Hg5Cu (P4/mmm) by PET-OMAD-S (machine-learned potential) → cell volume V (Z = 1) 123.0 Å³
rock-salt tin antimonide by PBE → cell volume V 237.1 Å³, number of atoms in the cell 8, volume per atom 29.64 Å³
GaTaO4 (gallium orthotantalate) (#113) by HSE06 → cell volume V (12 atoms) 129.9 Å³
K2MgFeF6 (potassium magnesium iron fluoride) (#71) by r2SCAN+U → cell volume V 265.6 Å³, number of atoms in the cell 20
MgZnMnO4 (magnesium zinc manganese oxide) (#74) by r2SCAN+U → cell volume V (Z = 4) 285.6 Å³
La-Sc-Pt compound LaScPt (#139) by r2SCAN → cell volume V (Z = 4) 296.8 Å³, volume per atom 24.73 Å³
Na3CoIn3O8 (R-3m) by r2SCAN+U → cell volume V (hexagonal axes) 562.5 Å³, number of atoms in the cell 45, volume per atom 12.50 Å³
Cd2Sn2AsP3 (Fmm2) by r2SCAN → cell volume V (32 atoms) 836.3 Å³
TaSiC2 (#186) by PBEsol → cell volume V 97.65 Å³, number of formula units Z 2
Pt-Cu-Zn compound Pt2CuZn (#225) by r2SCAN+D3(BJ)-ATM → cell volume V 217.7 Å³, number of atoms in the cell 16
MgInPTe (R3m) by HSEsol → cell volume V (hexagonal axes, 12 atoms) 341.9 Å³
normal spinel dimagnesium titanate (#227) by MACE-MPA-0 (machine-learned potential) → cell volume V (Z = 8) 608.2 Å³